GeNbOI4F [C2]
functional: r²SCAN+D4
magnetic moment: 0.00 μB per formula unit